Simulation summary

According to r2SCAN+rVV10 with HSE06 band edges, ZrO2 (210) [Pca2_1] on a Si2N2O (100) [Cmc2_1] substrate, coincidence cell 3 has a VBO (film − the substrate) of -0.766 eV and a CBO (film − the substrate) of -1.92 eV.

At the a learned potential level, amorphous Si20Te70.4Se9.6 shows a ρ of 4.696 g/cm^3, an atomic density of 27.449 atoms/nm³ and an average coordination of 2.501.

According to r2SCAN+rVV10, In2Ga4O9 in C2/m, monoclinic has a shear modulus μ of 67 GPa and a Young's modulus (Y) of 176 GPa.

At the r2SCAN+rVV10 level, C9H24Cl2N2O in P-1, triclinic shows a hull distance of 89 meV atom⁻¹, an energy of cohesion of 4.03 eV per atom and a mass density of 1.23 g/cm^3.